Computed values

| crystal | space group | method | −ΔE_rxn for N2 uptake [eV per molecule] | first-step N2 uptake by mass [%] |
|---|---|---|---|---|
| lanthanum palladium antimonide (LaPdSb) | P6_3/mmc | r2SCAN | 0.39 | 1.2 |